Within DFT-r2SCAN, LaSc2Zn6 (space group P6/mmm) is found to have a magnetic moment of 0.70 μB/formula unit.

Within DFT-HSE06, Al(CO3)(OH) (space group P21) is found to have a total magnetic moment of 0.00 μB per formula unit.

Within DFT-r2SCAN, LaCuZn4 (space group P-6m2) is found to have a magnetic moment per formula unit of 0.00 μB.

Ga2(HPO3)3 (space group P1) was studied in DFT-PBE, where its net magnetic moment equals 0.00 μB per formula unit.

NaBaAgVSe4 (space group I-4) was studied in MGGAC (remark: another spin order may be lower), where its total magnetic moment equals 1.00 μB/formula unit.

Ta4Ni2Pt3 (space group Imm2) was studied in DFT-r2SCAN, where its total magnetic moment equals 0.00 μB/formula unit.

BaI4 (space group C2/m) was studied in r²SCAN+rVV10, where its total spin moment per formula unit equals 0.00 μB.

Cu8Al15RhO32 (space group C2/m) was studied in r²SCAN+U, where its net magnetic moment equals 0.00 μB per formula unit.

Zn2SiTe4 (space group I-42m) was studied in r²SCAN+rVV10, where its net moment equals 0.00 μB/formula unit.

Within DFT (LDA), Co2B (space group I4/mcm) is found to have a total magnetic moment per formula unit of 1.71 μB.

Within DFT-r2SCAN, BaCaBi6 (space group Fm-3m) is found to have a total magnetic moment of 0.00 μB/formula unit.

Within DFT-PBEsol, AlCoNi2C (space group P4/mmm) (remark: another spin order may be lower) is found to have a total spin moment of 0.58 μB per formula unit.

Li5NbO5 (space group I-4) was studied in r²SCANh, where its magnetic moment equals 0.00 μB/formula unit.

Within r²SCAN+rVV10, La2SbTe (space group R-3m) is found to have a net magnetic moment of 0.00 μB per formula unit.

Within DFT-r2SCAN, Tl2MgPdF6 (space group I4/mmm) is found to have a net magnetic moment per f.u. of 0.00 μ_B.

Within rVV10+U+SOC, CoSi4O10 (space group P4/ncc) (remark: another spin order may be lower) is found to have a net magnetic moment per f.u. of 3.0 μ_B.